With r2SCAN meta-GGA, we obtain for MnNi₆Cu₅ (No. 10) an energy above the ground-state hull of 84 meV per atom, a cohesive energy Ec of 4.20 eV per atom, an electronic DOS g(EF) of 0.77 per eV per atom, a bare Sommerfeld coefficient of 21.8 mJ/(mol K²) and a mass per unit volume of 9.05 g cm⁻³. With r2SCAN+rVV10, we obtain for Ti₂TaSe₆ (No. 162) an energy above the ground-state hull of 0.0 meV per atom, a cohesive energy Ec of 5.00 eV per atom, an electronic DOS g(EF) of 0.41 per eV per atom, a bare Sommerfeld coefficient of 8.73 mJ/(mol K²), a mass per unit volume of 6.26 g cm⁻³ and a formation energy per atom including spin-orbit coupling of -1.183 eV per atom. Calculations on Hf2MoCo6Al3 (P4/mmm) (+2.4% biaxial strain in the (001) plane) with PBEsol+DMFT yield a coefficient of the T-linear term in the electronic heat capacity of 55.93 mJ/(mol K²). With r2SCAN+U, we obtain for CuMnTeO₆ (No. 102) a lattice vibrational entropy at 50 K of 5.4 J/(mol K), a lattice vibrational entropy at 100 K of 27.9 J/(mol K), a lattice vibrational entropy at 200 K of 90.9 J/(mol K), a lattice vibrational entropy at 298 K of 150.3 J/(mol K), a lattice vibrational entropy at 600 K of 283.5 J/(mol K) and a lattice vibrational entropy at 1000 K of 392.4 J/(mol K). Calculations on TlV3O8 (P21/m) with r2SCAN, harmonic yield an upper edge divided by lower edge of the lowest-frequency gap in the r2SCAN phonon spectrum (set to 1 without a gap) of 1.19, an E_ZPE (r2SCAN) of 72.5 meV per atom and a vibrational entropy S_vib at 298 K (r2SCAN) of 262 J/(mol K). Calculations on Y2Ag5 (Ibam) with r2SCAN meta-GGA yield an energy above the ground-state hull of 50 meV per atom, a cohesive energy Ec of 3.46 eV per atom, an electronic DOS g(EF) of 0.65 per eV per atom, a bare Sommerfeld coefficient of 10.78 mJ/(mol K²) and a mass per unit volume of 8.06 g cm⁻³. Calculations on AgSH (silver(I) hydrosulfide) (No. 39) with r2SCAN+rVV10 yield a constant-volume heat capacity at 50 K of 24.3 J/(mol K), a constant-volume heat capacity at 100 K of 35.7 J/(mol K), a constant-volume heat capacity at 200 K of 49.5 J/(mol K), a constant-volume heat capacity at 298 K of 56.7 J/(mol K), a constant-volume heat capacity at 600 K of 64.2 J/(mol K) and a constant-volume heat capacity at 1000 K of 68.4 J/(mol K). Calculations on La3Ni4Si2 (C2/m) with r2SCAN meta-GGA yield an energy above the ground-state hull of 37 meV per atom, a cohesive energy Ec of 5.00 eV per atom, an electronic DOS g(EF) of 0.79 per eV per atom, a bare Sommerfeld coefficient of 16.74 mJ/(mol K²) and a mass per unit volume of 6.64 g cm⁻³. Calculations on Sr8Pd2N (C2/m) with r2SCAN+rVV10 yield an energy above the ground-state hull of 51 meV per atom, a cohesive energy Ec of 3.05 eV per atom, an electronic DOS g(EF) of 0.58 per eV per atom, a bare Sommerfeld coefficient of 15.2 mJ/(mol K²) and a mass per unit volume of 3.78 g cm⁻³. Calculations on LaY₂TaO₇ (No. 63) with r2SCAN meta-GGA yield a lattice vibrational entropy at 50 K of 15 J/(mol K), a lattice vibrational entropy at 100 K of 59 J/(mol K), a lattice vibrational entropy at 200 K of 155 J/(mol K), a lattice vibrational entropy at 298 K of 234 J/(mol K), a lattice vibrational entropy at 600 K of 404 J/(mol K) and a lattice vibrational entropy at 1000 K of 538 J/(mol K). With r2SCAN+U, we obtain for AlVSbO₆ (No. 102) a lattice vibrational entropy at 50 K of 2.7 J/(mol K), a lattice vibrational entropy at 100 K of 18.0 J/(mol K), a lattice vibrational entropy at 200 K of 69.3 J/(mol K), a lattice vibrational entropy at 298 K of 122.4 J/(mol K), a lattice vibrational entropy at 600 K of 249.3 J/(mol K) and a lattice vibrational entropy at 1000 K of 356.4 J/(mol K). Calculations on CuI (copper monoiodide) (No. 164) with r2SCAN+rVV10 yield a constant-volume heat capacity at 50 K of 28.2 J/(mol K), a constant-volume heat capacity at 100 K of 41.8 J/(mol K), a constant-volume heat capacity at 200 K of 47.6 J/(mol K), a constant-volume heat capacity at 298 K of 48.8 J/(mol K), a constant-volume heat capacity at 600 K of 49.6 J/(mol K) and a constant-volume heat capacity at 1000 K of 49.8 J/(mol K). As measured, CuI (F-43m) has a heat capacity of 54.06 J/(mol K) (298.15 K). Calculations on Cu₃GeO₅ (No. 10) with PET-OMat, harmonic, on a structure that the potential relaxed and DFT didn't yield an upper-to-lower edge frequency ratio of the lowest phonon band gap (machine-learning potential, 1 if no gap) of 1, a vibrational zero-point energy calculated with a machine learning force field of 62.8 meV per atom and a S_vib (298 K, MLIP) of 180.9 J/(mol K). With r2SCAN meta-GGA, we obtain for Rb₂(NH₃)₂C₂ (No. 12) a constant-volume heat capacity at 50 K of 58 J/(mol K), a constant-volume heat capacity at 100 K of 103 J/(mol K), a constant-volume heat capacity at 200 K of 142 J/(mol K), a constant-volume heat capacity at 298 K of 163 J/(mol K), a constant-volume heat capacity at 600 K of 203 J/(mol K) and a constant-volume heat capacity at 1000 K of 236 J/(mol K). With r2SCAN meta-GGA, we obtain for ScAlCO (No. 186) a lattice vibrational entropy at 50 K of 0.8 J/(mol K), a lattice vibrational entropy at 100 K of 7.6 J/(mol K), a lattice vibrational entropy at 200 K of 31.6 J/(mol K), a lattice vibrational entropy at 298 K of 56.0 J/(mol K), a lattice vibrational entropy at 600 K of 113.2 J/(mol K) and a lattice vibrational entropy at 1000 K of 161.2 J/(mol K). Calculations on SrPd₉Ga₃ (No. 12) with r2SCAN meta-GGA yield an energy above the ground-state hull of 49 meV per atom, a cohesive energy Ec of 4.20 eV per atom, an electronic DOS g(EF) of 0.38 per eV per atom, a bare Sommerfeld coefficient of 11.8 mJ/(mol K²) and a mass per unit volume of 9.88 g cm⁻³. With r2SCAN meta-GGA, we obtain for Pd₅S₂ (No. 15) an energy above the ground-state hull of 59 meV per atom, a cohesive energy Ec of 4.01 eV per atom, an electronic DOS g(EF) of 0.54 per eV per atom, a bare Sommerfeld coefficient of 8.96 mJ/(mol K²) and a mass per unit volume of 9.28 g cm⁻³. With r2SCAN meta-GGA, we obtain for Ca₂Ni₄CuGe₃ (No. 115) an energy above the ground-state hull of 24 meV per atom, a cohesive energy Ec of 4.27 eV per atom, an electronic DOS g(EF) of 0.59 per eV per atom, a bare Sommerfeld coefficient of 14.0 mJ/(mol K²) and a mass per unit volume of 6.26 g cm⁻³. With r2SCAN meta-GGA, we obtain for V2MoPt (P4/mmm) an energy above the ground-state hull of 116 meV per atom, a cohesive energy Ec of 5.47 eV per atom, an electronic DOS g(EF) of 0.89 per eV per atom, a bare Sommerfeld coefficient of 8.36 mJ/(mol K²), a mass per unit volume of 11.33 g cm⁻³ and a formation energy per atom including spin-orbit coupling of -0.309 eV per atom. With r2SCAN meta-GGA, we obtain for fischesserite (Ag₃AuSe₂) a constant-volume heat capacity at 50 K of 91.2 J/(mol K), a constant-volume heat capacity at 100 K of 126.6 J/(mol K), a constant-volume heat capacity at 200 K of 142.8 J/(mol K), a constant-volume heat capacity at 298 K of 146.4 J/(mol K), a constant-volume heat capacity at 600 K of 148.8 J/(mol K) and a constant-volume heat capacity at 1000 K of 149.4 J/(mol K). With PBEsol+DMFT, we obtain for Ti₅Mn₄Fe (No. 123) a coefficient of the T-linear term in the electronic heat capacity of 40.95 mJ/(mol K²). With r2SCAN meta-GGA, we obtain for Ti₄CrMn₅ (No. 123) an energy above the ground-state hull of 11 meV per atom, a cohesive energy Ec of 3.94 eV per atom, an electronic DOS g(EF) of 0.82 per eV per atom, a bare Sommerfeld coefficient of 19.3 mJ/(mol K²) and a mass per unit volume of 6.17 g cm⁻³. Calculations on Co₂Ag₃Cu₃ (No. 38) with PBEsol+DMFT yield a coefficient of the T-linear term in the electronic heat capacity of 110.72 mJ/(mol K²). With r2SCAN meta-GGA, we obtain for Pd5PtAs (P4/mmm) an energy above the ground-state hull of 17 meV per atom, a cohesive energy Ec of 4.37 eV per atom, an electronic DOS g(EF) of 0.55 per eV per atom, a bare Sommerfeld coefficient of 9.03 mJ/(mol K²), a mass per unit volume of 12.17 g cm⁻³ and a formation energy per atom including spin-orbit coupling of -0.214 eV per atom.